DFT results

compound	symmetry	system	functional	remark	result
γ-AlTi	P4/mmm	+3% isotropic strain within the (001) plane	PBEsol	-	average DOS within approximately ±0.2 eV of the Fermi level 0.929 states/eV per atom; Fermi-surface average of vF 3.645 10⁵ m/s; orientationally averaged unscreened plasma frequency 4.766 eV; in-plane Drude plasma frequency 4.949 eV; bare c-axis plasma frequency ωp,c 4.378 eV; ρ0λ averaged over transport directions 8.851 10⁻¹⁶ Ω m²
AuBr	Cmcm	-	r2SCAN+D4	-	average DOS within approximately ±0.2 eV of the Fermi level 0.177 states/eV per atom; Fermi-surface average of vF 3.437 10⁵ m/s
MoPt	Pmma	-	PBE	-	average DOS within approximately ±0.2 eV of the Fermi level 0.751 states/eV per atom; Fermi-surface average of vF 3.656 10⁵ m/s
InAuO2	P63/mmc	-	LDA	doubtful	average DOS within approximately ±0.2 eV of the Fermi level 0.044 states/eV per atom
NiTiSb	F-43m	-	optB88-vdW	-	average DOS within approximately ±0.2 eV of the Fermi level 1.265 states/eV per atom; Fermi-surface average of vF 2.218 10⁵ m/s
Al2RhTi	P4/mmm	-	PW91	-	average DOS within approximately ±0.2 eV of the Fermi level 0.755 states/eV per atom; Fermi-surface average of vF 3.648 10⁵ m/s; orientationally averaged unscreened plasma frequency 4.632 eV; in-plane Drude plasma frequency 5.022 eV; bare c-axis plasma frequency ωp,c 3.732 eV; ρ0λ averaged over transport directions 10.33 10⁻¹⁶ Ω m²
HfMoC2	P-3m1	-	PBEsol	-	average DOS within approximately ±0.2 eV of the Fermi level 0.395 states/eV per atom; Fermi-surface average of vF 3.333 10⁵ m/s; arithmetic mean of the Voigt and Reuss shear moduli 156.2 GPa; VRH Young's modulus 394.9 GPa; stiffness matrix element C11 479.7 GPa; stiffness matrix element C12 125.9 GPa
Y2C	R-3m	under an applied pressure of 3 GPa	PBEsol	-	average DOS within approximately ±0.2 eV of the Fermi level 0.924 states/eV per atom; Fermi-surface average of vF 2.323 10⁵ m/s; orientationally averaged unscreened plasma frequency 2.763 eV; in-plane Drude plasma frequency 3.055 eV; bare c-axis plasma frequency ωp,c 2.057 eV; ρ0λ averaged over transport directions 16.19 10⁻¹⁶ Ω m²
HfRuSi	F-43m	on the lattice of HfCoSi	PBEsol	-	average DOS within approximately ±0.2 eV of the Fermi level 1.189 states/eV per atom; Fermi-surface average of vF 3.229 10⁵ m/s
AlRuTi2	P4/mmm	at the lattice parameters of Ti2RuCu	PBEsol	-	average DOS within approximately ±0.2 eV of the Fermi level 0.882 states/eV per atom; Fermi-surface average of vF 2.534 10⁵ m/s
NaCl-type HfC	-	-	r2SCAN	-	average DOS within approximately ±0.2 eV of the Fermi level 0.116 states/eV per atom
AlBaGe	P-6m2	-	r2SCAN	-	average DOS within approximately ±0.2 eV of the Fermi level 0.479 states/eV per atom; Fermi-surface average of vF 4.863 10⁵ m/s; arithmetic mean of the Voigt and Reuss shear moduli 37.66 GPa; VRH Young's modulus 89.44 GPa; stiffness matrix element C11 111.0 GPa; stiffness matrix element C12 27.47 GPa
rock salt ScSb	Fm-3m	-	WC	-	average DOS within approximately ±0.2 eV of the Fermi level 0.182 states/eV per atom; Fermi-surface average of vF 6.971 10⁵ m/s; orientationally averaged unscreened plasma frequency 3.033 eV; ρ0λ averaged over transport directions 37.64 10⁻¹⁶ Ω m²
In2CuAu	P-3m1	-	PBE	-	average DOS within approximately ±0.2 eV of the Fermi level 0.451 states/eV per atom; Fermi-surface average of vF 9.702 10⁵ m/s
Al3NiPtRh	P4mm	-	PBEsol	-	average DOS within approximately ±0.2 eV of the Fermi level 0.362 states/eV per atom; arithmetic mean of the Voigt and Reuss shear moduli 65.93 GPa; VRH Young's modulus 177.7 GPa; stiffness matrix element C11 245.7 GPa; stiffness matrix element C12 155.7 GPa; stiffness matrix element C13 180.9 GPa
ReWS4	P-6m2	-	MS2	-	average DOS within approximately ±0.2 eV of the Fermi level 0.578 states/eV per atom